Formula & Symmetry & Theory & Remark & Result \\
\hline
Tl2TeBr6 & P4/mnc & revPBE & it relaxed far from the starting structure & unit cell volume (18 atoms) 762.3 Å³; volume per atom 42.35 Å³ \\
MnIr$_{2}$Al$_{4}$ & R$\bar{3}$m, no. 166 & DFT-r2SCAN & - & unit cell volume (hexagonal axes) 313.1 Å³; number of atoms in the cell 21 \\
TbNi(SO₄)(OH)₃ & P2₁2₁2₁, #19 & r²SCAN+U & - & unit cell volume 537.2 Å³; number of formula units Z 4 \\
MgSc$_{2}$Ir & P4/mmm, no. 123 & SCAN+rVV10 & - & unit cell volume 80.17 Å³; number of atoms in the cell 4 \\
MgOs & P4/nmm, no. 129 & DFT-PBE & - & unit cell volume (Z = 2) 68.16 Å³ \\
Ga5P4As & I-4m2 & PET-OMAD-S (machine-learned potential) & - & unit cell volume 411.9 Å³; number of atoms in the cell 20; volume per atom 20.60 Å³ \\
KLiTe & P4/nmm & DFT-r2SCAN & - & unit cell volume 180.4 Å³; number of formula units Z 2 \\
BaZr(AsO$_{4}$)$_{2}$ & C2/m, no. 12 & DFT-r2SCAN & - & unit cell volume 385.4 Å³; number of formula units Z 2 \\
In$_{2}$Ga$_{2}$BSb$_{5}$ & I$\bar{4}$m2, no. 119 & DFT-r2SCAN & - & unit cell volume 578.4 Å³; number of atoms in the cell 20; volume per atom 28.92 Å³ \\
Cr$_{2}$Mn$_{2}$Ge$_{2}$N & I$\bar{4}$m2, no. 119 & r²SCAN+rVV10 & - & unit cell volume (Z = 2) 196.7 Å³ \\
ZrNiGe$_{4}$ & P4/mmm, no. 123 & PET-OMat-S (machine-learned potential) & - & unit cell volume (6 atoms) 108.7 Å³ \\
Sn2GeSiO8 & Imm2 & revTPSS & - & unit cell volume 253.5 Å³; number of atoms in the cell 24; volume per atom 10.56 Å³ \\
TiNbGe & Pmmn & DFT-PBEsol & - & unit cell volume (6 atoms) 99.52 Å³ \\
Li$_{4}$Br$_{3}$F & Pmn2$_{1}$, no. 31 & DFT-r2SCAN & - & unit cell volume 325.1 Å³; number of formula units Z 2 \\
BaAg$_{2}$GaAs & I4mm, no. 107 & r²SCAN+rVV10 & - & unit cell volume (10 atoms) 227.4 Å³ \\
Li$_{4}$LaAg$_{5}$ & P4/mmm, no. 123 & DFT-r2SCAN & - & unit cell volume 179.3 Å³; number of atoms in the cell 10; volume per atom 17.93 Å³ \\
Ca$_{3}$Nb$_{2}$O$_{8}$ & R$\bar{3}$m, no. 166 & DFT-PBEsol & - & unit cell volume (hexagonal axes) 555.0 Å³; number of formula units Z 3; volume per atom 14.23 Å³ \\
Ge2Si5C & Cmm2 & DFT-PBEsol & - & unit cell volume 286.0 Å³; number of atoms in the cell 16 \\
Rb$_{2}$PtSi$_{2}$ & P$\bar{3}$m1, no. 164 & SevenNet-l3i5+D3(BJ) (machine-learned potential) & - & unit cell volume (5 atoms) 195.8 Å³ \\
V$_{2}$ZnCu & P4mm, no. 99 & DFT-PBEsol & - & unit cell volume 51.49 Å³; number of formula units Z 1 \\
ordered K$_{0.8}$Na$_{0.2}$I & R$\bar{3}$m, no. 166 & r²SCAN+rVV10 & - & unit cell volume (hexagonal axes) 1224 Å³; number of atoms in the cell 30; volume per atom 40.80 Å³ \\
Sr₂MgNiMn₄O₁₂ & C2/m, #12 & DFT-r2SCAN & - & unit cell volume (Z = 2) 505.2 Å³; volume per atom 12.63 Å³ \\
CsLaS$_{2}$O$_{8}$ & P$\bar{3}$m1, no. 164 & DFT-PBEsol & - & unit cell volume 237.3 Å³; number of atoms in the cell 12 \\
TlAgCeBr6 & P-31c & r²SCAN+rVV10 & - & unit cell volume 624.1 Å³; number of formula units Z 2; volume per atom 34.67 Å³ \\